Calculated properties

[r2SCAN] Mg1 Mo2 N4 [R-3m, No. 166]: K_0 = 291 GPa
[r2SCAN] As3 Ca2 Ni4 Pd1 [P-4m2, No. 115]: K_0 = 116 GPa
[r2SCAN] Ag1 Dy1 O2 [R-3m, No. 166]: K_0 = 119 GPa
[r2SCAN] Ru1 Ta8 [I4/mmm, No. 139]: K_0 = 216 GPa
[r²SCAN+rVV10] 1T-Gd2CCl2: K_0 = 40 GPa
[PET-OMat, Reuss's bound at 300 K, on a structure that the potential relaxed and DFT didn't] wurtzite GaN [P63mc, No. 186]: K_0 = 165 GPa [experimental value: bulk modulus 188 GPa (hexagonal)]
[r2SCAN] Hf2 In3 Ti1 [Cmmm, No. 65]: K_0 = 102 GPa
[r2SCAN] ScMg2Ga [P4/mmm]: K_0 = 60 GPa
[r²SCAN+U] Co1 Ni1 O3 [Fddd, No. 70]: K_0 = 140 GPa
[PET-OMat-S (machine-learned potential)] NiRuGe2 [P21/m]: K_0 = 153 GPa
[r2SCAN] C2 Co1 Ta4 [Cmcm, No. 63]: K_0 = 268 GPa
[r2SCAN] Ag3 Mg5 [I4/mcm, No. 140]: K_0 = 60 GPa
[r²SCAN+rVV10] HgGa2Si6Se2 [R-3m]: K_0 = 43 GPa
[r2SCAN] In3 Mg12 Pd1 [P4/mmm, No. 123]: K_0 = 48 GPa
[r²SCAN+rVV10] Ge4 P3 [R-3m, No. 166]: K_0 = 69 GPa
[r²SCAN+rVV10] Bi2 Se5 Sn2 [P21/m, No. 11]: K_0 = 32 GPa
[HSE06] Ag2 Ti1 [P6/mmm, No. 191]: K_0 = 114 GPa
[SG4] Au1 Ba1 [P63/mmc, No. 194]: K_0 = 39 GPa
[r2SCAN] CsLi7(P2O7)2 [P-1]: K_0 = 57 GPa
[r2SCAN] Fe3 Mn5 [Cmmm, No. 65]: K_0 = 120 GPa
[r2SCAN] B1 Mg1 O3 Rb1 [P213, No. 198]: K_0 = 62 GPa
[r2SCAN] Ge6 N1 V10 [P-31m, No. 162]: K_0 = 121 GPa
[r2SCAN] TbCrO3 [Pnma]: K_0 = 210 GPa
[r²SCAN+rVV10] S1 Sc1 Se2 [Cmcm, No. 63]: K_0 = 63 GPa
[r²SCAN+rVV10] Ba4 S5 Sn1 [I4, No. 79]: K_0 = 44 GPa
[MACE-MPA-0 (machine-learned potential)] Cd1 Ga2 O5 Zn1 [R3m, No. 160], 1/1 SL: K_0 = 139 GPa
[r²SCAN+rVV10] n = 2 Ruddlesden–Popper Ba3Hf2S7: K_0 = 70 GPa
[r²SCAN+rVV10] Ba2 Ga1 In1 S5 [Cmc21, No. 36]: K_0 = 48 GPa
[PBEsol] greenockite (CdS): K_0 = 61 GPa [experimental value: bulk modulus 59 GPa (hexagonal, 293 K, polycrystal average from single-crystal data)]
[r2SCAN] BaAl2TeO6 [C2/c]: K_0 = 66 GPa
[r2SCAN] Cu3 Gd2 Mn2 Ni5 [R3m, No. 160]: K_0 = 131 GPa
[r²SCAN+U] As3 Cu5 O12 [C2/c, No. 15]: K_0 = 96 GPa